| formula | space group | system | theory | remark | result | lab value |
|---|---|---|---|---|---|---|
| RbMg$_4$Bi$_3$ | #123 | - | DFT (r2SCAN) | - | lowest optical phonon at the zone centre (negative if imaginary) 40.99 cm⁻¹; mean lattice thermal conductivity at 300 K 1.554 W/(m K); lattice thermal conductivity across the c axis at 300 K 2.118 W/(m K); lattice thermal conductivity along the c axis at 300 K 0.426 W/(m K); mean lattice thermal conductivity at 300 K with a single isotope of each element 1.603 W/(m K) | - |
| NdIrSi$_3$ | #107 | - | DFT (r2SCAN) | - | interband ε2 (0.5 eV) 29; interband ε2 (0.75 eV) 29; interband ε2 (1 eV) 32; interband ε2 (1.25 eV) 22; interband ε2 (1.5 eV) 27; interband ε2 (2 eV) 24 | - |
| ScIr2PdB | P4/mmm | - | DFT (r2SCAN) | - | resistivity times mean free path along worst axis 69.8 ×10⁻¹⁶ Ω m² | - |
| Zn$_3$STe$_2$ | #156 | - | HSE12 | - | calculated band gap 1.5 eV | - |
| Y2RhAuGa4 | Amm2 | - | DFT (r2SCAN) | - | states at the Fermi level 0.37 per eV per atom | - |
| CoGe | P6/mmm | - | DFT (r2SCAN) | - | volume 13 Å³ per atom | - |
| Sr$_3$Au$_4$Si$_4$ | #71 | - | DFT (r2SCAN) | - | colour CIELAB (L*) 78; colour CIELAB (a*) -6; colour CIELAB (b*) 12; colour CIELAB (C*) 14 | - |
| zinc-blende cadmium sulfide | #216 | - | r2SCANh | - | elastic constant C33 74.6 GPa; elastic constant C44 26.2 GPa; elastic constant C66 26.2 GPa | - |
| Ba2Pd3Sn5 | Ibam | - | DFT (r2SCAN) | - | states at Fermi level with spin-orbit coupling 0.38 per eV per atom | - |
| Sr$_3$ScIrO$_6$ | #167 | - | DFT (r2SCAN) | - | electron Frohlich coupling 3.85; electron polaron binding 209 meV; hole Frohlich coupling 3.42; hole polaron binding 187 meV; hole polaron mass 4.1 m_e; mean longitudinal polar phonon 53 meV | - |
| NbCoAl$_2$ | #123 | - | DFT (r2SCAN) | metallic, and in good metals electrons carry most of the heat | bulk over shear modulus 1.57; longitudinal sound speed 7.01 km/s; transverse sound speed 4.12 km/s; mean sound speed 4.56 km/s; Debye temperature 564 K; minimum lattice thermal conductivity 1.5 W/(m K) | - |
| Pb(001) deposited on ζ-Fe2N-type Mo$_2$C(110) | - | - | r2SCAN+rVV10 | - | work of separation 2.15 J/m²; work of adhesion (at most twice the metal's surface energy) 0.93 J/m²; contact angle 0 degrees; spacing 1.78 Å | - |
| Na$_3$NpO$_4$(O$_2$) | #14 | - | DFT (r2SCAN) | - | nearest neighbours (O–O) 1.47 Å; nearest neighbours (Np–O) 1.88 Å; nearest neighbours (Na–O) 2.32 Å | - |
| ordered Hf$_{0.5}$Ti$_{0.5}$O$_2$ | #2 | - | G0W0 with the Bethe-Salpeter equation (from r2SCAN) | estimated for the indirect exciton, with the direct one at 4.40 eV | calculated optical gap by G0W0 and the Bethe-Salpeter equation 4.28 eV | Hf0.5Ti0.5O2 (orthorhombic, Pbcn): optical gap = 3.42 eV (film, annealed, indirect allowed transition, XPS Hf:Ti 0.38:0.62, optical absorption) |
| ordered ZnSn$_{0.5}$Ge$_{0.5}$N$_2$ | #31 | +2.25% (010) biaxial strain, out-of-plane dimension fixed | DFT (r2SCAN) | - | calculated smallest direct gap 0.814 eV | - |
| InGa$_2$P$_3$ | #25 | lattice fixed to that of InGa$_2$As$_3$ | revTPSS | - | calculated band gap 0.6 eV | - |
| TiN(001) deposited on rock salt-type KBr(110) | - | - | r2SCAN+rVV10 | - | spacing 2.96 Å | - |
| ZnAlON | #26 | - | DFT (r2SCAN) | - | static dielectric constant 9 | - |
| a-Ge$_{23}$Te$_{35}$Se$_{42}$ | - | - | r2SCAN+rVV10 | a learned potential made the glass; this method failed its lab check; its conductivities tend to be low | Allen-Feldman thermal conductivity (600 K) 0.123 W/(m K) | - |
| Na$_3$WO$_4$Cl | #129 | - | PBE+U | - | calculated least direct gap 4.57 eV | - |
| ordered Mg$_{0.75}$Cd$_{0.25}$Te | #215 | antisite tellurium on the cadmium sublattice, Δμ at the growth limit of lowest defect ΔH$_f$ | r2SCAN+rVV10 with HSE06 band edges | - | formation energy with Fermi level in mid gap 1.66 eV | - |
| Cu$_2$S(102) on a rhombohedral InSe(0001) substrate | - | - | r2SCAN+rVV10 with HSE06 band edges | - | valence offset (film less substrate) 0.77 eV; conduction offset (film less substrate) 0.96 eV | - |
| K$_2$MgPu$_2$Se$_6$ | #12 | - | r2SCAN+rVV10 | - | electron density of states mass 13 m_e; effective density of conduction states at 300 K 1.2e+21 per cm³; distance to the next conduction band of its spin 0.00 eV; distance to the conduction bottom of the other spin 1.39 eV; hole mass 2.9 m_e; hole density of states mass 2.2 m_e | - |
| Ru$_3$Mo in contact with a-SiO$_2$ | - | - | r2SCAN with HSE06 band edges | a learned potential made the glass; doubtful | hole barrier 4.819 eV | - |